Mg11Sr4Li5P4 (space group P4/nmm), substrate: InAs(001) by r²SCAN => lattice mismatch strain with the InAs(001) substrate at the best simple match 1.6 %, lattice mismatch strain on InAs(001) (best symmetry-preserving match) 1.6 %, misfit strain for the best simple symmetry-preserving match to InAs(001) 1.6 %, minimum matching area on InAs(001) within 2% lattice mismatch 19 Å²
Cu4CdSeI4 (space group I-4m2) by r²SCAN => me* 0.22 m0
Eu2O2I (space group I4/mmm) by r²SCAN (remark: the magnetic order is undecided) => largest atomic magnetic moment 6.31 μB, magnetisation μ0M 1.33 T, spin polarization ratio at the Fermi energy (absolute value) 100 %, lowest energy among non-FM spin configurations, referenced to FM 1 meV per magnetic atom
double perovskite TaScSr2O6 (space group P2_1/c) by r²SCAN => density ρ 6.30 g cm⁻³, E_compound − E_competing phases -76 meV atom⁻¹, cohesive energy 6.76 eV/atom